Calculated properties

Formula, Space group, Theory, Remark, Result
TiCo2Be, Fm-3m, DFT (r2SCAN), -, conventional cell volume 170.3 Å³; number of formula units Z 4; volume per atom 10.64 Å³
Hf3NbC2N2, R3m, PET-OMat-S (machine-learned potential), -, conventional cell volume (hexagonal axes) 285.6 Å³; number of atoms in the cell 24; volume per atom 11.90 Å³
CsRbH2Br4, I422, LAK, -, conventional cell volume 516.2 Å³; number of formula units Z 2
Ga2AsP, P3m1, hybrid DFT (HSE06), -, conventional cell volume 86.64 Å³; number of formula units Z 1
Hf3CN2, Cmmm, PET-OMat-S (machine-learned potential), -, conventional cell volume (24 atoms) 287.0 Å³
CaCu7O12, Im-3, DFT (r2SCAN), -, conventional cell volume (Z = 2) 375.2 Å³; volume per atom 9.380 Å³
Pd3Cu3Au2, Cmmm, EAM (force field), -, conventional cell volume 229.0 Å³; number of atoms in the cell 16; volume per atom 14.31 Å³
Sc2GeSe, R-3m, SevenNet-l3i5 (machine-learned potential), -, conventional cell volume (hexagonal axes) 253.8 Å³; number of atoms in the cell 12; volume per atom 21.15 Å³
Ag2CrInO4, C2/m, hybrid DFT (HSE06), not the ground state, conventional cell volume (Z = 2) 213.8 Å³
K2BiNbO6, Pmm2, DFT (PBEsol), -, conventional cell volume (Z = 1) 137.7 Å³
TaAgCo4, F-43m, DFT (r2SCAN), doubtful, conventional cell volume (24 atoms) 306.1 Å³
Gd2O3, P-4m2, SevenNet-l3i5 (machine-learned potential), -, conventional cell volume (Z = 1) 83.19 Å³
Zr5O8, R-3m, DFT (r2SCAN), -, "conventional cell volume (hexagonal axes, Z = 3) 521.3 Å³"
MgTaIr2, P4/mmm, DFT (r2SCAN), -, conventional cell volume (4 atoms) 62.83 Å³; volume per atom 15.71 Å³
HfZrTi2O8, C2/m, MACE-MPA-0 (machine-learned potential), -, conventional cell volume 284.2 Å³; number of formula units Z 2
Ru5Ir, P4/mmm, DFT (r2SCAN), -, conventional cell volume 82.31 Å³; number of atoms in the cell 6
LuRhCd4, F-43m, DFT (r2SCAN), -, conventional cell volume (24 atoms) 475.0 Å³
BaMn4Cl12, Im-3, r2SCAN+U+rVV10, -, conventional cell volume (34 atoms) 816.0 Å³; volume per atom 24.00 Å³
Nb2Pd, P4/nmm, vdW-DF-cx, -, conventional cell volume 99.85 Å³; number of atoms in the cell 6; volume per atom 16.64 Å³
BiNbO4, P2/c, MACE-MPA-0 (machine-learned potential), -, conventional cell volume 163.5 Å³; number of formula units Z 2
HfTaNi4Si4, Cmmm, DFT (PBEsol), -, conventional cell volume (20 atoms) 257.8 Å³
Ni2MoGe2Si4, C222, PET-OMat-S (machine-learned potential), -, conventional cell volume 255.5 Å³; number of atoms in the cell 18
C34H24Te2, C2/c, r2SCAN+D3(BJ), -, conventional cell volume 2437 Å³; number of formula units Z 4; volume per atom 10.15 Å³
Y2VCu3, R-3m, PET-OMat-S (machine-learned potential), -, conventional cell volume (hexagonal axes) 320.0 Å³; number of atoms in the cell 18; volume per atom 17.78 Å³
Ta11Mn, Cmmm, DFT (PBEsol), -, conventional cell volume (24 atoms) 408.3 Å³
BaGa2Al4, Cmmm, DFT (LDA), -, conventional cell volume 283.4 Å³; number of atoms in the cell 14
Ni2PtCo, P4/mmm, DFT (r2SCAN), -, conventional cell volume (Z = 1) 48.04 Å³; volume per atom 12.01 Å³
V2CrFe, Fm-3m, DFT (r2SCAN), -, conventional cell volume (Z = 4) 203.4 Å³; volume per atom 12.71 Å³
TaIrPtNi, I-4m2, r2SCAN+rVV10, -, conventional cell volume (Z = 2) 113.5 Å³
Pd2Cu5Al, P4/mmm, DFT (r2SCAN), -, conventional cell volume 100.5 Å³; number of atoms in the cell 8
Ca6ZrS8, Fm-3m, DFT (LDA), -, conventional cell volume (60 atoms) 1354 Å³
TiPt2S3Se3, P3m1, rVV10, -, conventional cell volume 190.3 Å³; number of formula units Z 1